Computed values

crystal  symmetry  method  result
orthorhombic Ca3SeC3  Cmmm, No. 65  HISS  cell volume V 293.7 Å³; number of atoms in the cell 14; volume per atom 20.98 Å³
hexagonal ZrAuPb  P-6m2, No. 187  DFT-r2SCAN  volume of the conventional unit cell (Z = 2) 131.4 Å³
monoclinic Pt2GaSe6  C2/m, No. 12  r2SCAN+D4  unit cell volume (18 atoms) 374.4 Å³
monoclinic WAlO4  P21/c, No. 14  DFT-PBEsol  cell volume (12 atoms) 121.8 Å³